Compound, Symmetry, System, Method, Remark, Result
alpha-YSF, P4/nmm, interstitial S, r²SCAN with HSE06 band edges, further charges may be stable, emission width at 300 K (electron capture at charge +1) 0.41 eV
BrOPr, "P4/nmm, no. 129", at a temperature of 600 K, r²SCAN+rVV10, -, lattice thermal conductivity 2.8 W/(m K); isotopically pure lattice thermal conductivity 2.8 W/(m K); lattice thermal conductivity in 100 nm grains 2.5 W/(m K); lattice thermal diffusivity 1.5 mm²/s; isochoric heat capacity 1.94 MJ/(m³ K); heat capacity weighted anharmonic linewidth percent of frequency 2.9
rock-salt CsF, "Fm-3m, no. 225", -, r²SCAN+SOC, -, hole mass (harmonic mean over directions) 1.892 m_e
Fe3Mn3O16P4, "P2_1, no. 4", -, r²SCAN+U, -, magnetic moment 0.0 μB per atom
Bi2RhSr, "Immm, no. 71", -, r²SCAN+rVV10, -, states at the Fermi level 0.48 per eV per atom
C3PbScTaZr2, "P6_3mc, no. 186", -, DFT-r2SCAN, -, formation energy -0.9 eV per atom
BeRaS4Si, "I-4, no. 82", -, DFT-r2SCAN, -, magnetic moment 0.0 μB per atom
AlCu2Ni5, "I4/mmm, no. 139", -, DFT-r2SCAN, -, resistivity times mean free path along worst axis 12.3 ×10⁻¹⁶ Ω m²; spin polarisation of current 53 %